Simulation summary

- magnesium orthovanadate (Mg3V2O8) (Cmce, #64), (110) facet: PET-MAD, on structures that it relaxed and DFT didn't (remark: on (110), with the saddle 0.90 eV below the gas) dissociative adsorption barrier of gas-phase H2O (MLIP, on MLIP-relaxed structures) 0.00 eV